Calculations on NdZnSn (space group P63/mmc) with ab initio molecular dynamics (r2SCAN, at a learned potential's melting point) yield a ΔH_fus (AIMD) of 95.1 kJ/mol, a ΔV_fus/V_solid of 6.9 %, a mean atomic volume of the crystal at the computed melting point from first-principles molecular dynamics of 26.45 Å^3/atom, a density ρ in the molten state at the predicted melting temperature (ab initio MD) of 6.43 g/cc, an AIMD mean atomic diffusivity in the liquid at the calculated Tm of 2.0 10⁻⁵ cm²/s and an AIMD density of states at the Fermi level of the liquid at the calculated melting point of 0.60 per eV and atom.
With ab initio molecular dynamics (r2SCAN, at a learned potential's melting point), we obtain for ScNiSi2 (space group Cmcm) (temperature: melting, phases: both) a ΔH_fus (AIMD) of 131.2 kJ/mol, a ΔV_fus/V_solid of 6.7 %, a density ρ in the molten state at the predicted melting temperature (ab initio MD) of 3.95 g/cc, an AIMD mean atomic diffusivity in the liquid at the calculated Tm of 2.1 10⁻⁵ cm²/s, an AIMD density of states at the Fermi level of the liquid at the calculated melting point of 0.52 per eV and atom and a mean atomic volume of the crystal at the computed melting point from first-principles molecular dynamics of 15.73 Å^3/atom.
With ab initio molecular dynamics (r2SCAN, at a learned potential's melting point), we obtain for LuRuGe (lutetium ruthenium germanide) (space group P-62m, hexagonal) a ΔH_fus (AIMD) of 105.0 kJ/mol, a ΔV_fus/V_solid of 10.2 %, a mean atomic volume of the crystal at the computed melting point from first-principles molecular dynamics of 18.56 Å^3/atom, a density ρ in the molten state at the predicted melting temperature (ab initio MD) of 9.44 g/cc, an AIMD mean atomic diffusivity in the liquid at the calculated Tm of 1.1 10⁻⁵ cm²/s and an AIMD density of states at the Fermi level of the liquid at the calculated melting point of 0.68 per eV and atom.
Calculations on CaNiGe3 (calcium nickel germanide) (space group I4mm, tetragonal) with ab initio molecular dynamics (r2SCAN, at a learned potential's melting point) yield a ΔH_fus (AIMD) of 108.0 kJ/mol, a ΔV_fus/V_solid of 10.4 %, a mean atomic volume of the crystal at the computed melting point from first-principles molecular dynamics of 19.14 Å^3/atom, a density ρ in the molten state at the predicted melting temperature (ab initio MD) of 4.98 g/cc, an AIMD mean atomic diffusivity in the liquid at the calculated Tm of 1.5 10⁻⁵ cm²/s and an AIMD density of states at the Fermi level of the liquid at the calculated melting point of 0.46 per eV and atom.